Simulation summary

crystal	symmetry	case	theory	remark	ΔE_sub [eV]
1T-SiTe2	-	substitutional Ir impurity at the Si site (Ir_Si), 1 of 9 replaced	LDA	doubtful: it includes the strain energy of another functional's geometry	-1.37
Al4Ga3BN8	Cm	substitutional In impurity at the Ga site (In_Ga) (site 2 of 2), 1 of 12 replaced	HSE06	-	2.13
AlZnAgSc	F-43m	substitutional Ga impurity at the Al site (Ga_Al), 1 of 8 replaced	HSE06	doubtful: it includes the strain energy of another functional's geometry	0.15
CdCu2GeTe4	I-42m	substitutional Se impurity at the Cd site (Se_Cd), 1 of 4 replaced	r2SCAN	-	2.04
AuAgS	P21/m	substitutional Te impurity at the S site (Te_S), 1 of 12 replaced	optB88-vdW	doubtful: it includes the strain energy of another functional's geometry	0.51
PbO2	Pnma	Sn substituting for Pb, 1 in 8	HSE06	doubtful: it includes the strain energy of another functional's geometry	-2.44
Ir8BaP4	P-1	substitutional As impurity at the P site (As_P), 1 of 8 replaced	PBEsol	-	1.09
GaNi5As	P4/mmm	substitutional Si impurity at the As site (Si_As), 1 of 4 replaced	PET-OMat-S (machine-learned potential)	-	-0.46
Sr2Pt3Sn	R-3m	Ba substituting for Sr, 1 in 8	MACE-MPA-0 (machine-learned potential)	-	0.48
AlGaBN3	P21	substitutional Si impurity at the B site (Si_B), 1 of 6 replaced	PBEsol	-	2.14
AlAgS2	P3m1	substitutional C impurity at the S site (C_S) (4-fold site), 1 of 18 replaced	r2SCAN+D3(BJ)-ATM	-	6.15
NaH3N2C2O3	P21/m	substitutional As impurity at the O site (As_O) (site 1 of 3), 1 of 12 replaced	PBEsol	-	4.16